Computed values

| Formula | Symmetry | Theory | Result |
|---|---|---|---|
| PdAg2Ba | Cmcm, #63 | PET-OMat-S (machine-learned potential) | unit-cell volume 411.5 Å³; number of atoms in the cell 16; volume per atom 25.72 Å³ |
| AgBi2Sb | Pmmm | MACE-MPA-0 (machine-learned potential) | cell volume (Z = 1) 119.2 Å³ |
| Ga3AlTe2SeS | P3m1, #156 | PET-OMAD-S+D3(BJ) (machine-learned potential) | unit cell volume 199.3 Å³; number of atoms in the cell 8; volume per atom 24.92 Å³ |
| V2O5 | Cc, #9 | r²SCAN+U | unit cell volume 376.9 Å³; number of formula units Z 4 |
| NaSmS2 | R-3m | PET-OMat-S (machine-learned potential) | conventional cell volume (hexagonal axes) 288.9 Å³; number of atoms in the cell 12 |
| GaNiRhLi | F-43m, #216 | r2SCAN meta-GGA | conventional cell volume 193.3 Å³; number of atoms in the cell 16; volume per atom 12.08 Å³ |
| Mn3SiC | I4/mcm, #140 | MACE-MPA-0 (machine-learned potential) | volume of the unit cell 208.1 Å³; number of atoms in the cell 20 |
| Ti2GeSi | Amm2 | r2SCAN meta-GGA | cell volume V (8 atoms) 139.8 Å³ |
| IrMnSrAs2 | F222, #22 | optPBE-vdW | unit cell volume (20 atoms) 407.4 Å³ |
| AlBe4YO7 | F-43m, #216 | DFT (PBE) | unit cell volume 430.6 Å³; number of formula units Z 4 |
| CdBeSi2P4 | I-42m, #121 | HSE06 hybrid DFT | unit cell volume (Z = 2) 298.9 Å³ |
| B1-MoN | Fm-3m | PET-OMAD-S (machine-learned potential) | cell volume V 79.15 Å³; number of formula units Z 4; volume per atom 9.894 Å³ |
| ordered In1.5Ga0.5O3 | R3, #146 | r²SCAN+D3(BJ)-ATM | volume of the conventional unit cell (hexagonal axes) 354.7 Å³; number of atoms in the cell 30; volume per atom 11.82 Å³ |
| PbIn2O4 | Pnma | r2SCAN meta-GGA | cell volume V (Z = 4) 380.8 Å³; volume per atom 13.60 Å³ |
| Ir5Cr | Cmmm, #65 | DFT (PBEsol) | volume of the conventional unit cell 163.6 Å³; number of formula units Z 2 |
| Sn2MgCaP4 | I-4, #82 | HSE06 hybrid DFT | volume of the unit cell 429.3 Å³; number of formula units Z 2 |
| Al7Ru2Ni6Si2 | P-3m1, #164 | r2SCAN meta-GGA | unit cell volume (17 atoms) 211.5 Å³ |
| C10H12N4O5S | P1, #1 | r²SCAN+D3(BJ) | cell volume (Z = 1) 295.3 Å³ |
| CrFePt2 | Pmmm | DFT (PBE) | unit cell volume (Z = 1) 56.41 Å³; volume per atom 14.10 Å³ |
| Al2Sc3N5 | Immm, #71 | MACE-MPA-0 (machine-learned potential) | unit cell volume 208.1 Å³; number of formula units Z 2 |
| Sb4GaVSe10 | Cm, #8 | DFT (PBE) | unit cell volume 947.0 Å³; number of atoms in the cell 32 |
| CoNi4Al2Si3 | Amm2 | DFT (PBEsol) | unit cell volume (20 atoms) 221.1 Å³ |
| Mn6ZnO7 | R3, #146 | r²SCAN+U | cell volume (hexagonal axes) 547.3 Å³; number of atoms in the cell 42 |
| AlBN2 | R3m | DFT (PBEsol) | conventional cell volume (hexagonal axes) 98.36 Å³; number of formula units Z 3 |